{"compound": "CaAu11Al", "space_group": "C2/m", "method": "DFT (r2SCAN)", "unit cell volume [Å³]": 487.5, "number of atoms in the cell": 26, "volume per atom [Å³]": 18.75}
{"compound": "TiCo2In", "space_group": "Fm-3m", "method": "OFR2", "unit cell volume (16 atoms) [Å³]": 215.9}
{"compound": "ZrTaS3", "space_group": "P-31m", "method": "DFT (PBE)", "unit cell volume (Z = 4) [Å³]": 407.0}
{"compound": "KEuSiS4", "space_group": "P21", "method": "hybrid DFT (HSE06)", "volume of the unit cell (14 atoms) [Å³]": 362.9}
{"compound": "Pt2IrGe", "space_group": "Fmmm", "method": "SG4", "cell volume V (Z = 8) [Å³]": 469.1}
{"compound": "V4CrRu", "space_group": "P4/mmm", "method": "MACE-MPA-0 (machine-learned potential)", "conventional cell volume (6 atoms) [Å³]": 78.57}
{"compound": "CaLaZnSi3", "space_group": "Fmmm", "method": "DFT (r2SCAN)", "unit cell volume (Z = 8) [Å³]": 1023}
{"compound": "Hf3Se2", "space_group": "I4/mmm", "method": "DFT (r2SCAN)", "unit cell volume [Å³]": 218.3, "number of formula units Z": 2}
{"compound": "Pt4MgGa5", "space_group": "Cm", "method": "DFT (PBEsol)", "cell volume V [Å³]": 328.1, "number of formula units Z": 2}
{"compound": "Ni4Co2AuIn3", "space_group": "Pm", "method": "hybrid DFT (HSE06)", "remark": "doubtful", "unit-cell volume [Å³]": 162.0, "number of atoms in the cell": 10, "volume per atom [Å³]": 16.20}
{"compound": "Pb2ZrTiO6", "space_group": "I4mm", "method": "r2SCAN+rVV10", "unit cell volume [Å³]": 267.6, "number of atoms in the cell": 20}
{"compound": "LaIrFeB2", "space_group": "I-4m2", "method": "hybrid DFT (HSE06)", "volume of the conventional unit cell [Å³]": 147.3, "number of atoms in the cell": 10}